Computed values

Formula  Space group  System  Functional  Remark  Result  lab value
Ac2ZrP2N6  R-3m, #166  -  r²SCAN  -  hull distance 0.0 meV per atom; cohesive energy E_c 5.82 eV atom⁻¹; density 7.38 g/cc; ΔH_f (incl. SOC) -1.430 eV atom⁻¹  -
SrCa2Sb2  P-3m1, #164  -  HSE  -  computed E_g^dir 2.42 eV  -
Cu3P11  Cm  -  r²SCAN  -  C44 49.6 GPa; C55 60.5 GPa; C66 57.9 GPa; C15 12.0 GPa; C25 -12.6 GPa; C35 18.7 GPa  -
Nb5B6(010)/hexagonal MoS2(0001) stack  -  -  r2SCAN+rVV10  -  shortest film–substrate distance 2.40 Å; interface dipole -0.840 eV  -
CrIr/amorphous HfO2  -  -  r2SCAN with HSE06 band edges  a learned potential made the glass; doubtful  Schottky barrier height for holes 3.494 eV  -
CaNb10O18  Pc, #7  -  HSE  -  computed band gap E_g 0.90 eV  -
NbCu2Al  P4/mmm, #123  -  PET-OMat-S (machine-learned potential)  without LO-TO splitting  highest-frequency Γ mode without LO–TO splitting 283 cm-1  -
Sc2GeS4  Pnma  -  r2SCAN+SOC  -  electronic band gap at the r2SCAN+SOC level 1.36 eV  -
Tl6SeI4  P4/mnc  on the r2SCAN+rVV10 structure  PBE0  -  computed band gap E_g 2.51 eV  band gap = 1.86 eV (tetragonal, direct)
HfZr2Pt2NiAl3  Imm2, #44  -  HSE  doubtful: it includes the strain energy of another functional's geometry  enthalpy of formation -1.05 eV atom⁻¹  -
Sr4GeTe5  I4/mmm, #139  same cell size and shape as Sr4SnTe5  sX-LDA  -  computed band gap E_g 1.39 eV  -
warwickite MgGaO(BO3)  -  temp. 600 K  r²SCAN  -  lattice thermal conductivity 4.2 W/m-K; κ_lat without phonon-isotope scattering 4.3 W/m-K; lattice thermal conductivity of a polycrystal with 100 nm grains 3.3 W/m-K; phononic thermal diffusivity 1.1 mm²/s; isochoric heat capacity Cv 3.81 MJ/(m³ K); heat-capacity-weighted anharmonic linewidth-to-frequency ratio in percent 4.1  -
NaInCr4S8  F-43m  -  r²SCAN  -  volume 19.7 A^3/atom  -
TiV5Ga2  P-4m2, #115  -  r²SCAN  -  magnetic moment on the titanium atom -0.06 Bohr magnetons  -
Ru3RhSn8  P422, #89  -  GGA-PBEsol  -  volume 19.3 A^3/atom  -
Al2S3  Imm2  -  HSE  -  computed direct band gap 3.055 eV  Al2S3 (α, P61): band gap = 4.1 eV (300 K)